DFT results

In the lab, Ti2GeC (P63/mmc) shows a density of 5.64 g/cm³ (H-phase, X-ray density, X-ray diffraction). At the DFT (r2SCAN) level, Ti2GeC MAX phase shows a calculated density of 5.63 g cm⁻³, a cohesive energy (E_coh) of 6.10 eV atom⁻¹ and a total DOS at the Fermi energy of 0.392 per eV per atom. At the DFT (r2SCAN) level, ZnCuGe2O6 in C2/c (remark: has imaginary modes) shows a phonon ω_min (imaginary modes negative) of -53 cm^-1, a maximum phonon frequency of 867 cm^-1 and a frequency of the highest longitudinal optical (LO) mode at the Γ point of 847 cm^-1.